First-principles data

## LiBiF₆ (lithium bismuth fluoride) (No. 148)
r2SCAN meta-GGA results
cell volume V (hexagonal axes): 316.8 Å³
number of formula units Z: 3

## Zr-Zn-In compound Zr₃Zn₄In₂ (No. 12)
r2SCAN+D3(BJ)-ATM results
cell volume V (18 atoms): 332.1 Å³

## Cu₂SiSe₃ (No. 44)
PET-OMAD-S (machine-learned potential) results
cell volume V (Z = 2): 243.6 Å³

## FePdB2 (Pmc21)
DFT-LDA results
cell volume V (8 atoms): 69.99 Å³

## ordered Mg₀.₅Cd₀.₅SiSb₁.₅As₀.₅ (No. 1)
r2SCAN meta-GGA results
cell volume V: 227.8 Å³
number of atoms in the cell: 8

## NbWTaSi₆ (niobium tungsten tantalum silicide) (No. 42)
MACE-MPA-0 (machine-learned potential) results
cell volume V (36 atoms): 508.0 Å³

## N₂S₄O₄ (No. 1)
PBE+D3 results
cell volume V: 171.5 Å³
number of formula units Z: 1
volume per atom: 17.15 Å³

## Mg-Ti-Pt-Cu compound MgTiPtCu (No. 216)
DFT (PBEsol) results
cell volume V (Z = 4): 236.8 Å³

## GdCoPbSi2 (Aem2)
PET-OMat-S (machine-learned potential) results
cell volume V: 389.2 Å³
number of formula units Z: 4

## TaK₃Te₂Se₂ (No. 42)
r2SCAN+rVV10 results
cell volume V: 1124 Å³
number of formula units Z: 4

## orthorhombic NiGe (Pnma)
r2SCAN meta-GGA results
cell volume V: 106.2 Å³
number of atoms in the cell: 8

## L12 MnNi₃ (No. 221)
SevenNet-0 (machine-learned potential) results
cell volume V (Z = 1): 45.07 Å³

## BaZnBiAs (barium zinc bismuth arsenide) (No. 139)
r2SCAN+rVV10 results
cell volume V: 449.4 Å³
number of atoms in the cell: 16
volume per atom: 28.09 Å³

## cubic perovskite TiPbO₃
r2SCAN meta-GGA results
cell volume V (5 atoms): 61.14 Å³

## Cu-Zr-Bi compound Cu₂ZrBi₂ (No. 164)
PET-OMAD-S (machine-learned potential) results
cell volume V (Z = 1): 113.0 Å³
volume per atom: 22.61 Å³

## Cr₄Sb₂P₃ (No. 31)
r2SCAN+rVV10 results
cell volume V (36 atoms): 612.4 Å³